DFT results

When CeIn2Ni3 (P6/mmm, hexagonal) is calculated with PBE, the conventional cell volume is 324.5 Å³ and the number of atoms in the cell is 18.
When hexagonal Si2Ta is calculated with r2SCAN, the cell volume (Z = 3) is 129.7 Å³ and the volume per atom is 14.41 Å³.
When In2N3O6Tl (C2, monoclinic) is calculated with PBEsol, the unit-cell volume is 366.0 Å³, the number of atoms in the cell is 24 and the volume per atom is 15.25 Å³.
When SeSiY2 (I41/amd, tetragonal) is calculated with MACE-MPA-0 (machine-learned potential), the conventional cell volume (Z = 4) is 397.3 Å³ and the volume per atom is 24.83 Å³.
We ran r2SCAN on AgBa4Mg3 (P4/mmm, tetragonal) and found that its cell volume V (8 atoms) is 318.5 Å³.
We ran GFN1-xTB (tight binding) on theta-Ni2Si (P63/mmc) and found that its unit cell volume (6 atoms) is 76.27 Å³.
When B2CaO6Sn (R-3, rhombohedral) is calculated with r2SCAN, the unit cell volume (hexagonal axes, 30 atoms) is 330.3 Å³.
When tetragonal YC2 (I4/mmm) is calculated with PBEsol, the unit cell volume is 80.77 Å³, the number of formula units Z is 2 and the volume per atom is 13.46 Å³.
When AsAuBaSn2 (Cmcm, orthorhombic) is calculated with r2SCAN+rVV10, the unit-cell volume is 567.4 Å³ and the number of formula units Z is 4.
When CeEu2B2N4 (Immm) is calculated with r2SCAN, the unit-cell volume is 235.6 Å³, the number of atoms in the cell is 18 and the volume per atom is 13.09 Å³.
When Nb2O8RuV (Immm, orthorhombic) is calculated with MACE-MPA-0 (machine-learned potential), the unit cell volume (24 atoms) is 277.0 Å³.
When Al3Ga3InP4Sb3 (Cm, monoclinic) is calculated with PET-OMat-S+D3(BJ) (machine-learned potential), the cell volume V (Z = 2) is 677.9 Å³.